Simulation summary

crystal; space group; method; result
LaPtP; P-6m2, hexagonal; DFT-r2SCAN; "unit cell volume (Z = 1) 63.69 Å³; volume per atom 21.23 Å³"
GeSi3; R3m; PET-OMAD-S (machine-learned potential); "unit cell volume (hexagonal axes) 494.4 Å³; number of atoms in the cell 24; volume per atom 20.60 Å³"
Zr4PtZn; Cmmm, orthorhombic; PET-OMAD-S (machine-learned potential); unit cell volume (Z = 2) 234.7 Å³
CoNiCu; Imm2, orthorhombic; EAM (force field); "unit cell volume 67.56 Å³; number of formula units Z 2; volume per atom 11.26 Å³"